Q: What does r2SCAN give for monoclinic O3RuSr (P21/m, No. 11)?
A: The largest spin magnetic moment in an atom-centered sphere is 0.97 Bohr magnetons.
In experiments on O3RuSr (perovskite, Pnma), the ordered moment is 1.4 μB (for Ru, neutron diffraction).